Q: What does r2SCAN give for Al9 Pd3 Y1 (space group R32, No. 155)?
A: The reflectance at 450 nm is 55 %, the reflectance at 550 nm is 50 %, the reflectance at 633 nm is 51 % and the reflectance at 650 nm is 51 %.

Q: What does r2SCAN give for La2 N1 Ru2 Sn2 (space group C2/m, No. 12)?
A: The volume is 22 A^3/atom.

Q: What does HSE06 with spin–orbit coupling give for electrons in 3R-MoSe2 (space group R3m)?
A: The thermopower S with 1e+18 carriers/cm³ at 900 K is -761 uV/K, the thermopower S with 1e+19 carriers/cm³ at 900 K is -565 uV/K, the thermopower S with 1e+20 carriers/cm³ at 900 K is -368 uV/K and the thermopower S with 1e+21 carriers/cm³ at 900 K is -183 uV/K.

Q: What does r2SCAN give for Ba3Ga2GeSi (space group Imm2)?
A: The K0 is 37 GPa.

Task: estimate the r2SCAN result for a-SiO₂/largely crystalline HfO₂ with a dipole layer of mixed oxide, 50% Al plus 50% Y (remark: a learned potential made the glass).
Answer: Vth change -0.181 V, thickness increment Δt 2.247 angstrom and energy per cation relative to the crystalline oxide 0.143 eV

Q: What does r2SCAN give for BiMo6Se8 (space group R-3)?
A: The volume is 21 A^3/atom.

Q: What does PBEsol give for MgGa2SSe3 (space group P1)?
A: The volume is 24 A^3/atom.

Task: estimate the r2SCAN result for YScTeS (space group R3m).
Answer: imaginary part of the interband dielectric function at 3 eV 7.0 and imaginary part of the interband dielectric function at 5 eV 6.2

Task: estimate the r2SCAN+SOC result for Cu1 Ga2 La1 Zn1 (space group I4̄m2, No. 119).
Answer: electronic DOS in a window of about ±0.2 eV centered on the Fermi energy 0.377 states/eV per atom

Q: What does MN15-L give for thallium hexafluoroantimonate (space group R3̄m, No. 166) (+4.5% shear strain between [1-100] and [11-20])?
A: The calculated smallest direct gap is 4.883 eV.

Task: estimate the r2SCAN result for Cr2 O1 Se1 (space group P2₁/m, No. 11).
Answer: C46 -1.1 GPa

Task: estimate the r2SCAN result for La1 Pt1 Si1 Zn2 (space group Imm2, No. 44).
Answer: imaginary part of the interband dielectric function at 0.5 eV 36, imaginary part of the interband dielectric function at 0.75 eV 38, imaginary part of the interband dielectric function at 1 eV 34, imaginary part of the interband dielectric function at 1.25 eV 25, imaginary part of the interband dielectric function at 1.5 eV 21 and imaginary part of the interband dielectric function at 2 eV 12

Task: estimate the r2SCAN result for LaPd6Si6 (space group Ibam).
Answer: reflectance at 450 nm 48 %, reflectance at 550 nm 51 %, reflectance at 633 nm 50 % and reflectance at 650 nm 50 %

Q: What does TPSS give for a neutral phosphorus-on-indium antisite (site 1 of 2) in Al3 Ga2 In2 P7 (space group P1, No. 1) (28-atom cell, from the pure elements) (remark: doubtful: it includes the strain energy of another functional's geometry)?
A: The defect formation energy is 2.1 eV.

Task: estimate the r2SCAN+rVV10 result for BaGa2Te4 (space group P4/nbm).
Answer: rms thermal displacement of Ba atoms parallel to c at 298 K 0.152 angstrom, Ba RMS displacement ⊥ c at 298 K 0.121 angstrom, rms thermal displacement of Ga atoms parallel to c at 298 K 0.101 angstrom, Ga RMS displacement ⊥ c at 298 K 0.128 angstrom, rms thermal displacement of Te atoms parallel to c at 298 K 0.115 angstrom and Te RMS displacement ⊥ c at 298 K 0.123 angstrom

Q: What does LAK give for caesium lead iodide (space group Cmcm, No. 63) (remark: doubtful)?
A: The directional harmonic mean hole mass ⟨1/mh*⟩⁻¹ is 0.675 m0.

Task: estimate the r2SCAN result for Ge6 Pd4 Sc5 (space group Immm, No. 71).
Answer: density of states at the Fermi energy 0.26 per eV per atom

Q: What does rev-vdW-DF2 give for half-Heusler ZrNiGe?
A: The net magnetic moment μ is 0.0 μB/atom.

Task: estimate the PET-MAD-S 1.6 (machine-learned potential) result for Cu2 Ge1 Se3 Te1 Zn1 (space group P1, No. 1).
Answer: volume 23 A^3/atom

Task: estimate the r2SCAN+rVV10 result for Ce2 Cs2 S3 Se1 (space group P3m1, No. 156).
Answer: Bader partial charge averaged over Cs sites 0.78 e, Bader partial charge averaged over Ce sites 1.87 e, Bader partial charge averaged over Se sites -1.28 e and Bader partial charge averaged over S sites -1.34 e

Task: estimate the r2SCAN+U result for barysilite (Pb₈MnSi₆O₂₁) (at 300 K).
Answer: frequency at 50% cumulative lattice thermal conductivity for 100 nm grains 29 1/cm and frequency at 90% cumulative lattice thermal conductivity for 100 nm grains 365 1/cm

Task: estimate the r2SCAN with spin–orbit coupling result for electron transport in dicopper tin trisulfide (space group Cmc2₁, No. 36) (remark: The undoped crystal's own electrons and holes change the coefficient by 10 μV/K or more up to 10¹⁸ per cm³ at 300 K, up to 10¹⁹ at 600 K and up to 10²⁰ at 900 K, and the second set's often at heavier doping and lower temperature too. Those values hang on the gap, and on giving electrons and holes the same relaxation time. r2SCAN usually makes a gap too narrow. HSE06 gives these bands a gap of 0.70 eV).
Answer: thermopower S with 1e+18 carriers/cm³ at 300 K -94 uV/K, thermopower S with 1e+19 carriers/cm³ at 300 K -64 uV/K and thermopower S with 1e+20 carriers/cm³ at 300 K -35 uV/K

Q: What does r2SCAN+U give for Co3 Hg2 O8 (space group P1̄, No. 2)?
A: The total spin magnetization with SOC is 1.00 μB per formula unit.

Q: What does r2SCAN+U give for Mn4 Nb2 O9 (space group Cc, No. 9)?
A: The net magnetic moment μ is 0.0 μB/atom.